Compound; Symmetry; System; Theory; Remark; Result
Hf3CrNi12; No. 123; -; r²SCAN; -; "average partial charge on hafnium by Bader partitioning 1.59 e; average partial charge on chromium by Bader partitioning 0.84 e; average partial charge on nickel by Bader partitioning -0.47 e"
KAgSO4; P31c; -; r²SCAN; -; energy separation between the two highest valence bands 0.00 eV
Mo2S3Te; No. 26; 2D sheet, 3 layers; HSE06; doubtful; workfunction 6.38 eV
NaCuPtO4; No. 12; -; r²SCAN+U; -; "largest local spin moment inside an integration sphere 0.70 μB; energy change from the most favourable altermagnetic order to the most favourable competing order -34 meV per magnetic atom"